Calculated properties

According to r2SCAN meta-GGA, Ti4NbCo5 (space group P4/mmm) (remark: metallic, and in good metals electrons carry most of the heat) has a bulk over shear modulus of 1.96, a longitudinal sound speed of 6.29 km/s, a transverse sound speed of 3.47 km/s, a mean sound speed of 3.86 km/s, a Debye temperature of 482 K and a minimum lattice thermal conductivity of 1.3 W/(m K). At the r2SCAN+U level, Fe2CuBa3O9 (space group P-3m1) (remark: metallic, and in good metals electrons carry most of the heat) shows a bulk over shear modulus of 2.07, a longitudinal sound speed of 5.93 km/s, a transverse sound speed of 3.22 km/s, a mean sound speed of 3.59 km/s, a Debye temperature of 462 K and a minimum lattice thermal conductivity of 1.3 W/(m K). At the r2SCAN meta-GGA level, PtSb2 (space group Pnnm) (remark: metallic, and in good metals electrons carry most of the heat) shows a bulk over shear modulus of 1.91, a longitudinal sound speed of 4.32 km/s, a transverse sound speed of 2.40 km/s, a mean sound speed of 2.67 km/s, a Debye temperature of 277 K and a minimum lattice thermal conductivity of 0.61 W/(m K). In the lab, PtSb2 (phase not stated) shows a Debye temperature of 280 K (single crystal, 100 K, calorimetric, approximate, heat capacity). At the r2SCAN meta-GGA level, La2TeO5 (space group P21/c) shows a bulk over shear modulus of 2.29, a longitudinal sound speed of 4.99 km/s, a transverse sound speed of 2.62 km/s, a mean sound speed of 2.93 km/s, a Debye temperature of 346 K and a minimum lattice thermal conductivity of 0.90 W/(m K). According to r2SCAN meta-GGA, La2O2S (space group P63/mmc) has a bulk over shear modulus of 2.14, a longitudinal sound speed of 5.45 km/s, a transverse sound speed of 2.92 km/s, a mean sound speed of 3.27 km/s, a Debye temperature of 358 K and a minimum lattice thermal conductivity of 0.85 W/(m K). According to r2SCAN meta-GGA, YRhSi3 (space group I4mm) (remark: metallic, and in good metals electrons carry most of the heat) has a bulk over shear modulus of 2.17, a longitudinal sound speed of 6.22 km/s, a transverse sound speed of 3.32 km/s, a mean sound speed of 3.71 km/s, a Debye temperature of 431 K and a minimum lattice thermal conductivity of 1.1 W/(m K). According to r2SCAN meta-GGA, Ti6AlSi (space group P-6m2) (remark: metallic, and in good metals electrons carry most of the heat) has a bulk over shear modulus of 2.99, a longitudinal sound speed of 6.51 km/s, a transverse sound speed of 3.13 km/s, a mean sound speed of 3.52 km/s, a Debye temperature of 416 K and a minimum lattice thermal conductivity of 1.1 W/(m K). At the r2SCAN meta-GGA level, AuPt2Sr8 (space group C2/m) (remark: metallic, and in good metals electrons carry most of the heat) shows a bulk over shear modulus of 2.09, a longitudinal sound speed of 2.83 km/s, a transverse sound speed of 1.53 km/s, a mean sound speed of 1.71 km/s, a Debye temperature of 147 K and a minimum lattice thermal conductivity of 0.28 W/(m K). According to r2SCAN meta-GGA, Zn5Ga4Al2 (space group C2/m) (remark: metallic, and in good metals electrons carry most of the heat) has a bulk over shear modulus of 2.92, a longitudinal sound speed of 4.19 km/s, a transverse sound speed of 2.03 km/s, a mean sound speed of 2.28 km/s, a Debye temperature of 267 K and a minimum lattice thermal conductivity of 0.71 W/(m K). According to r2SCAN meta-GGA, CuCoTi4 (space group P4/mmm) (remark: metallic, and in good metals electrons carry most of the heat) has a bulk over shear modulus of 1.99, a longitudinal sound speed of 6.26 km/s, a transverse sound speed of 3.43 km/s, a mean sound speed of 3.82 km/s, a Debye temperature of 464 K and a minimum lattice thermal conductivity of 1.2 W/(m K). At the r2SCAN meta-GGA level, Ir2CaSiAs (space group P4/nmm) (remark: metallic, and in good metals electrons carry most of the heat) shows a bulk over shear modulus of 3.26, a longitudinal sound speed of 4.72 km/s, a transverse sound speed of 2.20 km/s, a mean sound speed of 2.48 km/s, a Debye temperature of 285 K and a minimum lattice thermal conductivity of 0.76 W/(m K). According to r2SCAN meta-GGA, Sr3TaN3 (space group P63/m) has a bulk over shear modulus of 2.95, a longitudinal sound speed of 4.11 km/s, a transverse sound speed of 1.98 km/s, a mean sound speed of 2.23 km/s, a Debye temperature of 240 K and a minimum lattice thermal conductivity of 0.59 W/(m K). According to r2SCAN meta-GGA, RhNi2Sb (space group P4/mmm) (remark: metallic, and in good metals electrons carry most of the heat) has a bulk over shear modulus of 2.37, a longitudinal sound speed of 5.46 km/s, a transverse sound speed of 2.83 km/s, a mean sound speed of 3.17 km/s, a Debye temperature of 397 K and a minimum lattice thermal conductivity of 1.1 W/(m K). According to r2SCAN+rVV10, Ge2O3 (space group R-3) has a bulk over shear modulus of 1.64, a longitudinal sound speed of 4.45 km/s, a transverse sound speed of 2.58 km/s, a mean sound speed of 2.86 km/s, a Debye temperature of 361 K and a minimum lattice thermal conductivity of 0.96 W/(m K). At the r2SCAN meta-GGA level, Sn3Pd2RhY3 (space group P-62m) (remark: metallic, and in good metals electrons carry most of the heat) shows a bulk over shear modulus of 2.51, a longitudinal sound speed of 4.50 km/s, a transverse sound speed of 2.30 km/s, a mean sound speed of 2.57 km/s, a Debye temperature of 276 K and a minimum lattice thermal conductivity of 0.66 W/(m K). At the r2SCAN meta-GGA level, TmMgSn (space group I4/mmm) (remark: metallic, and in good metals electrons carry most of the heat) shows a bulk over shear modulus of 1.50, a longitudinal sound speed of 4.16 km/s, a transverse sound speed of 2.47 km/s, a mean sound speed of 2.74 km/s, a Debye temperature of 280 K and a minimum lattice thermal conductivity of 0.60 W/(m K). According to r2SCAN meta-GGA, BaLiBS3 (space group P21/c) has a bulk over shear modulus of 2.01, a longitudinal sound speed of 4.41 km/s, a transverse sound speed of 2.41 km/s, a mean sound speed of 2.69 km/s, a Debye temperature of 287 K and a minimum lattice thermal conductivity of 0.66 W/(m K). According to r2SCAN meta-GGA, Pb5Ge3O11 (space group P3) has a bulk over shear modulus of 1.64, a longitudinal sound speed of 3.06 km/s, a transverse sound speed of 1.78 km/s, a mean sound speed of 1.97 km/s, a Debye temperature of 227 K and a minimum lattice thermal conductivity of 0.55 W/(m K). In experiments on it, the longitudinal speed of sound is 3.105 km/s (trigonal, single crystal, 298 K, Hill average of single-crystal constants, adiabatic, ultrasonic pulse) and the transverse speed of sound is 1.806 km/s (trigonal, single crystal, 298 K, Hill average of single-crystal constants, adiabatic, resonance). According to r2SCAN meta-GGA, ZrPt6Zn5 (space group Cmmm) (remark: metallic, and in good metals electrons carry most of the heat) has a bulk over shear modulus of 2.79, a longitudinal sound speed of 4.40 km/s, a transverse sound speed of 2.17 km/s, a mean sound speed of 2.43 km/s, a Debye temperature of 295 K and a minimum lattice thermal conductivity of 0.80 W/(m K). According to r2SCAN meta-GGA, ZnNi6Sc12 (space group Im-3) (remark: metallic, and in good metals electrons carry most of the heat) has a bulk over shear modulus of 2.51, a longitudinal sound speed of 5.23 km/s, a transverse sound speed of 2.67 km/s, a mean sound speed of 2.99 km/s, a Debye temperature of 334 K and a minimum lattice thermal conductivity of 0.83 W/(m K). At the r2SCAN meta-GGA level, Cr5NiS8 (space group P-1) (remark: metallic, and in good metals electrons carry most of the heat) shows a bulk over shear modulus of 1.63, a longitudinal sound speed of 6.11 km/s, a transverse sound speed of 3.54 km/s, a mean sound speed of 3.93 km/s, a Debye temperature of 458 K and a minimum lattice thermal conductivity of 1.1 W/(m K). At the r2SCAN meta-GGA level, AgAu3Zn4 (space group R-3m) (remark: metallic, and in good metals electrons carry most of the heat) shows a bulk over shear modulus of 5.39, a longitudinal sound speed of 3.50 km/s, a transverse sound speed of 1.35 km/s, a mean sound speed of 1.53 km/s, a Debye temperature of 182 K and a minimum lattice thermal conductivity of 0.55 W/(m K). At the r2SCAN meta-GGA level, CuNa2As (space group Cmcm) shows a bulk over shear modulus of 1.63, a longitudinal sound speed of 4.11 km/s, a transverse sound speed of 2.39 km/s, a mean sound speed of 2.65 km/s, a Debye temperature of 287 K and a minimum lattice thermal conductivity of 0.66 W/(m K). According to r2SCAN meta-GGA, AuGeTeO6 (space group C2/c) has a bulk over shear modulus of 2.49, a longitudinal sound speed of 4.85 km/s, a transverse sound speed of 2.48 km/s, a mean sound speed of 2.78 km/s, a Debye temperature of 359 K and a minimum lattice thermal conductivity of 1.0 W/(m K). At the r2SCAN+rVV10 level, VPdRbS4 (space group I4/mcm) shows a bulk over shear modulus of 2.25, a longitudinal sound speed of 3.21 km/s, a transverse sound speed of 1.70 km/s, a mean sound speed of 1.90 km/s, a Debye temperature of 186 K and a minimum lattice thermal conductivity of 0.40 W/(m K). At the r2SCAN+U level, NiPt2O6As (space group C2/c) shows a bulk over shear modulus of 2.07, a longitudinal sound speed of 5.49 km/s, a transverse sound speed of 2.98 km/s, a mean sound speed of 3.32 km/s, a Debye temperature of 439 K and a minimum lattice thermal conductivity of 1.3 W/(m K). At the r2SCAN meta-GGA level, BiSn4Ba3 (space group I4/mcm) (remark: metallic, and in good metals electrons carry most of the heat) shows a bulk over shear modulus of 1.81, a longitudinal sound speed of 2.87 km/s, a transverse sound speed of 1.62 km/s, a mean sound speed of 1.80 km/s, a Debye temperature of 162 K and a minimum lattice thermal conductivity of 0.31 W/(m K). At the r2SCAN+U level, CsNiF3 (space group R-3m) shows a bulk over shear modulus of 1.94, a longitudinal sound speed of 4.07 km/s, a transverse sound speed of 2.25 km/s, a mean sound speed of 2.50 km/s, a Debye temperature of 294 K and a minimum lattice thermal conductivity of 0.74 W/(m K). According to r2SCAN meta-GGA, Na2CuF4 (space group P21/c) has a bulk over shear modulus of 2.03, a longitudinal sound speed of 4.94 km/s, a transverse sound speed of 2.69 km/s, a mean sound speed of 3.00 km/s, a Debye temperature of 390 K and a minimum lattice thermal conductivity of 1.1 W/(m K). At the r2SCAN meta-GGA level, In2GeS4 (space group Pnma) shows a bulk over shear modulus of 2.01, a longitudinal sound speed of 4.06 km/s, a transverse sound speed of 2.22 km/s, a mean sound speed of 2.48 km/s, a Debye temperature of 260 K and a minimum lattice thermal conductivity of 0.59 W/(m K). At the r2SCAN+rVV10 level, C17H22N2O2 (space group P1) shows a bulk over shear modulus of 2.44, a longitudinal sound speed of 4.27 km/s, a transverse sound speed of 2.20 km/s, a mean sound speed of 2.46 km/s, a Debye temperature of 363 K and a minimum lattice thermal conductivity of 1.2 W/(m K). At the r2SCAN meta-GGA level, Fe7C3 (space group P63mc) (remark: metallic, and in good metals electrons carry most of the heat) shows a bulk over shear modulus of 2.51, a longitudinal sound speed of 6.95 km/s, a transverse sound speed of 3.55 km/s, a mean sound speed of 3.97 km/s, a Debye temperature of 566 K and a minimum lattice thermal conductivity of 1.8 W/(m K).